Calculated properties

Formula  Symmetry  Method  Electronic DOS at the Fermi energy [per eV per atom]
tetragonal ZnNi15Ti4  P4/mmm  DFT (r2SCAN)  0.25
tetragonal Rh3TiSc2  P4/mmm  DFT (r2SCAN)  0.66
NdCoAsO  P4/nmm  DFT (r2SCAN)  0.23
monoclinic Al12CuCo4  C2/m  DFT (r2SCAN)  0.24
DyIrSi3  I4mm  DFT (r2SCAN)  0.25
orthorhombic Pt8Ce2P  Amm2  DFT (r2SCAN)  0.68
tetragonal AlCo2Y5  I4/mcm  DFT (r2SCAN)  0.62
tetragonal GaZn3Ag4  P4/mmm  DFT (r2SCAN)  0.22
cubic Al2Co21B6  Fm-3m  DFT (r2SCAN)  0.84
orthorhombic Ni4La3  Immm  DFT (r2SCAN)  0.82
SrCrN3  P21/m  DFT (r2SCAN)  0.13
rhombohedral Al4PdRuNi2  R-3m  DFT (r2SCAN)  0.46